First-principles data

compound	space group	functional	cell volume [Å³]	number of atoms in the cell
cubic magnesium palladium scandium oxide Mg₇PdSc₁₆O₃₂	P4̄3m	r2SCAN0	667.0	56